[DFT-HSE06] Rb2AgH3 (Fmmm): calculated minimum direct band gap = 2.71 eV, calculated band gap with SOC = 2.29 eV
[DFT-HSE06] Ba3SnO4 (Pmn21): calculated minimum direct band gap = 3.57 eV, calculated band gap with SOC = 2.90 eV, calculated lowest direct energy gap with spin–orbit effects = 3.54 eV
[DFT-HSE06] RbBr (rubidium bromide) (Cmcm): calculated minimum direct band gap = 5.48 eV; vs experiment: RbBr (NaCl structure, Fm-3m): band gap = 7.51 eV
[DFT-HSE06] Na5AgAs2 (P63/mmc): calculated minimum direct band gap = 0.90 eV, calculated band gap with SOC = 0.82 eV
[DFT-HSE06] C10H12I4N2Pb (P21/c): calculated minimum direct band gap = 2.65 eV, calculated band gap with SOC = 1.78 eV, calculated lowest direct energy gap with spin–orbit effects = 1.78 eV
[DFT-HSE06] weberite-type cadmium pyroantimonate: calculated minimum direct band gap = 2.53 eV, calculated band gap with SOC = 2.53 eV
[DFT-HSE06] Li2BaTiS4 (I-42m): calculated minimum direct band gap = 3.19 eV, calculated band gap with SOC = 3.17 eV
[r2SCAN+rVV10] CaPb3Se4 (Cmmm): calculated minimum direct band gap = 0.86 eV